DFT results

Within r2SCAN, stannite Cu2CdSnS4 (I-42m) (-1.2% uniaxial strain along [001]) is found to have an a of 5.608 Å, a length of lattice vector c of 10.75 Å, a density of 4.777 g/cm^3, an average nearest-neighbour interatomic distance of 2.355 Å, a shortest Cu–X distance (X in the first shell) of 2.310 Å and a maximum distance from Cu to its first-shell neighbors of 2.310 Å. As measured, unstrained Cu2CdSnS4 (tetragonal, I-42m) has a = 5.586 Å and a density of 4.75 g/cm³.
Within r²SCAN+SOC, Y2Si (Cmcm) is found to have a near-Fermi-level density of states (DOS, window half-width ≈ 0.2 eV) of 0.399 states/eV per atom.
Within HSE06, the (010) surface of Ir2Al8Ge (C2/m) (7.1 Å film) (remark: doubtful: it includes the strain energy of another functional's geometry) is found to have a surface energy γ of 1.39 J/m^2.
Within r²SCAN+D3(BJ), Sn2TaSe4Te2 (C2/m, #12) (+1% biaxial strain in the (001) plane, other dimensions held) is found to have a lowest q = 0 optical phonon frequency ν_opt (minus sign if imaginary) of -60.56 cm^-1.
Ca3AlP3 (Pnma) was studied in r²SCAN with HSE06 band edges, where its p-type pinning level above the valence band edge equals 0.08 eV and its EC − EF at the n-type dopability limit equals -0.42 eV.
Within HSE06, Rb2TeCl4I2 (I4/m, #87) is found to have an E_form of -1.18 eV/atom.
Within HSE06, CaNiP2O7 (P-1) is found to have a computed direct gap Eg^dir of 5.70 eV.
Within r2SCAN, Zr5Sb3S (P63/mcm, #193) is found to have a vibrational Helmholtz free energy at 50 K of 29 meV/atom, a vibrational Helmholtz free energy at 100 K of 25 meV/atom, a vibrational Helmholtz free energy at 200 K of 5 meV/atom, a vibrational Helmholtz free energy at 298 K of -26 meV/atom, a vibrational Helmholtz free energy at 600 K of -163 meV/atom and a vibrational Helmholtz free energy at 1000 K of -405 meV/atom.
Ba4Lu6O13 (Iba2) was studied in r2SCAN, where its ωLO,max equals 746 cm^-1.
Bi(0001)/Ta-ended Ta2N(10−11) was studied in r²SCAN+rVV10, where its ideal work of separation equals 2.72 J/m^2, its min(W_sep, 2γ_metal) equals 0.622 J/m^2, its θc equals 0 ° and its interfacial spacing d equals 1.30 Å.
Within r2SCAN, Zr4Ta3 (I4/mmm, #139) is found to have a ρλ product along the least favorable axis of 17.1 ×10⁻¹⁶ Ω m².
SrSeO3 (P1, #1) was studied in r2SCAN, where its energy above the convex hull equals 35 meV/atom, its cohesive energy (E_coh) equals 4.59 eV/atom and its density equals 3.53 g/cm^3.
Within r²SCAN+rVV10 shifted to the HSE06 gap, Ba3La2UAs6 (C2/m) is found to have an index of refraction at 9° to the a-axis for a wavelength of 589 nm of 3.30, a RI at 589 nm (along b) of 3.74 and a refractive index at 589 nm approximately along c* of 3.38.
Within r2SCAN, Pd8Ge2P (C2/m, #12) is found to have a σ_abs/V for a small spherical nanoparticle in water at λ = 400–700 nm of 17 μm²/μm³ and a σ_abs/V for a small spherical nanoparticle in water at λ = 700–1350 nm of 5.6 μm²/μm³.
Within r2SCAN, edenharterite TlPbAs3S6 is found to have an average Bader charge of Tl of 0.68 e, an average Bader charge of Pb of 1.11 e, an average Bader charge of As of 0.87 e and an average Bader charge of S of -0.73 e.
Within HSE06, C13H11NSSe (P-1, #2) is found to have a computed direct gap Eg^dir of 3.05 eV and a bandgap calculated with spin–orbit coupling (SOC) of 3.02 eV.
Within r2SCAN, Sr2Pt3InGe4 (P-4m2, #115) is found to have a n(Pt 5d) per atom summed over filled states of 9.1, a Pt 5d-band center vs. EF (occupied states) of -3.61 eV, a n(In 5s) per atom summed over filled states of 1.1, an In 5s-band center vs. EF (occupied states) of -6.50 eV, a n(In 5p) per atom summed over filled states of 2.2 and an In 5p-band center vs. EF (occupied states) of -4.27 eV.
The Si 2p3/2 XPS peak of olivine Mg2SiO4 was studied in HSE06, where its binding energy relative to the valence band maximum equals 98.35 eV.
CaV2O4 (P1, #1) was studied in r²SCAN+U, where its effective mass of holes in the [1−10] direction equals 2.8 m0.
BaAl2Se4 (Cccm, #66) was studied in r²SCAN+rVV10 and r²SCAN, where its Fröhlich polaron constant α of conduction electrons equals 1.53, its binding energy of the electron polaron equals 40 meV, its electron polaron mass equals 0.71 m0 and its mean polar LO phonon energy equals 25 meV.
TiNi4Pt7 (P-1, #2) was studied in r2SCAN, where its total magnetic moment per atom equals 0.37 μB per atom.
RbAuInCl6 (C2) was studied in r²SCAN+rVV10, where its shortest Au–Cl distance equals 2.43 Å, its shortest In–Cl distance equals 2.43 Å and its shortest Rb–Cl distance equals 3.21 Å.
Within r2SCAN, VRh2Pt (Ama2, #40) is found to have an average Bader charge of V of 1.34 e, an average Bader charge of Rh of -0.33 e and an average Bader charge of Pt of -0.69 e.
α-SrTa2O6 was studied in r2SCAN, where its proportion of the positive part of the thermal expansion coefficient α at 300 K cancelled by phonons with Grüneisen parameter γ < 0, from the r2SCAN functional equals 0.00 %, its fully quasi-harmonic mean linear thermal expansivity at T = 300 K computed with r2SCAN equals 7.4 ×10⁻⁶ K⁻¹ and its mean (∂P/∂T)_V (300–1000 K, r2SCAN) equals 3.30 MPa/K.